Calculated properties

When In₆AuBa (P4/mmm) is calculated with r2SCAN meta-GGA, the formation energy is -0.43 eV/atom.

When Ba₂CN₂Br₂ (C2/m) is calculated with rev-vdW-DF2, the density is 4.28 g/cm³ and the energy above competing phases is -23 meV/atom.

When MgIr2Zn3Si2 (P3m1) is calculated with r2SCAN meta-GGA, the plasma frequency is 5.53 eV, the rms Fermi velocity is 10.4 ×10⁵ m/s, the resistivity times mean free path is 17.5 ×10⁻¹⁶ Ω m², the lowest plasma frequency is 1.58 eV, the highest plasma frequency is 6.67 eV and the resistivity times mean free path along best axis is 12.0 ×10⁻¹⁶ Ω m².

We ran r2SCAN meta-GGA on Sn₃GaPd₄La₂ (P4̄m2) and found that its interband ε2 (3 eV) is 6.8 and its interband ε2 (5 eV) is 6.8.

We ran HSE06 hybrid DFT on BaCs₂Cl₂Br₂ (I4/mmm) and found that its computed smallest direct gap is 5.413 eV.

When the (111) face of TiBO₃ (C2/c) (outermost layer O, subsurface TiBO, from the bulk band edges) is calculated with r²SCAN+U, the surface electron affinity is 3.33 eV.

When TaBiSr₂O₆ (Fm3̄m) is calculated with DD-r²SCANH, the computed band gap is 3.89 eV.

We ran HSE06 hybrid DFT on β-Ga₂O₃ (C2/m) (+1% strain applied along the [010] axis) and found that its computed smallest direct gap is 4.166 eV. Measurements on unstrained Ga2O3 (β, C2/m) find a smallest direct gap of 4.9 eV (ARPES).

We ran r²SCAN+D3(BJ) on Sn2PtS3Se3 (P3m1) (-0.8% biaxial strain in the (0001) plane) and found that its volume is 22.8 Å³/atom.

We ran r²SCAN with HSE06 band edges on P substituting for Si in Zn₂GeSiN₄ (I4̄) (atomic chemical potentials pinned by the products of host decomposition) and found that its formation energy with Fermi level at valence band top (charge +1) is -2.26 eV and its formation energy with Fermi level at valence band top (charge 0) is 1.70 eV.

We ran r²SCAN+SOC on SnPd₅ (C2) (remark: doubtful: it includes the strain energy of another functional's geometry) and found that its formation energy is -0.34 eV/atom.

We ran HSE06 hybrid DFT on PbMgO₄C (Pnma) and found that its computed least direct gap is 4.02 eV, its density is 5.59 g/cm³ and its energy above competing phases is 14 meV/atom.

We ran r2SCAN meta-GGA on LuGd₇O₁₂ (I2₁2₁2₁) and found that its elastic constant (C11) is 209 GPa, its elastic constant (C12) is 111 GPa, its elastic constant (C13) is 111 GPa, its elastic constant (C22) is 211 GPa, its elastic constant (C23) is 111 GPa and its elastic constant (C33) is 211 GPa.

When Cmce BaB2Se6(001) on Pnma MoO3(100) is calculated with r²SCAN+rVV10 with HSE06 band edges, the valence offset (film less substrate) is 2.74 eV and the conduction offset (film less substrate) is 2.13 eV.

We ran r²SCAN+U on FeCu₂SbO₆ (P1) and found that its elastic constant (C24) is -13.3 GPa, its elastic constant (C25) is 4.0 GPa, its elastic constant (C26) is 2.7 GPa, its elastic constant (C34) is -28.3 GPa, its elastic constant (C35) is 7.1 GPa and its elastic constant (C36) is 5.3 GPa.

We ran r2SCAN meta-GGA on La4VOSe6 (P63mc) and found that its nearest neighbours (La–O) is 2.37 Å, its nearest neighbours (V–Se) is 2.68 Å and its nearest neighbours (La–Se) is 2.97 Å.

When Zn₅MgSc₆ (Immm) is calculated with r2SCAN meta-GGA, the states at the Fermi level per eV per atom of its element (Sc 3d) is 1.22 and the states at the Fermi level per eV per atom of its element (Zn 3d) is 0.020.

When Sn₂MgAgSe₄ (P2/m) is calculated with r2SCAN meta-GGA (remark: metallic, and in good metals electrons carry most of the heat), the bulk over shear modulus is 2.19, the longitudinal sound speed is 4.08 km/s, the transverse sound speed is 2.17 km/s, the mean sound speed is 2.43 km/s, the Debye temperature is 252 K and the minimum lattice thermal conductivity is 0.57 W/(m K).

When C₁₀H₁₀Cl₄OTi₂ (P2₁/c) is calculated with r²SCAN+rVV10, the volume is 13.1 Å³/atom.

When Al₅Cu₃NiIr (P4mm) is calculated with r2SCAN meta-GGA, the bulk modulus is 162 GPa.

We ran HSE06 hybrid DFT on a Se vacancy in Ba₂SiSe₄ (P2₁/m) (Wyckoff position 4f (0.01, 0.51, 0.28)) (remark: further charges may be stable) and found that its transition level above valence band (+2/+1) is 1.00 eV, its transition level below conduction band (+2/+1) is 2.25 eV, its transition level above valence band (+1/0) is 1.09 eV and its transition level below conduction band (+1/0) is 2.16 eV.

When Fe₃Si (Fm3̄m) is calculated with revPBE, the spin moment of Fe is 2.56 μB. Experiment gives it an ordered moment of 2.15 μB (Cu2MnAl type, for Fe, Fe II site).

When C₂₂H₄₂N₄NiO₆ (P1̄) is calculated with r²SCAN+rVV10, the field gradient Vzz (Ni) is 7.73 ×10²¹ V/m², the field gradient's asymmetry (Ni) is 0.13, the quadrupole coupling size (Ni) is 30.3 MHz and the highest NQR line (Ni) is 15.2 MHz.

When Ga3In2N4Sb (Cm) is calculated with r2SCAN meta-GGA, the lowest optical phonon at the zone centre (negative if imaginary) is 53.83 cm⁻¹.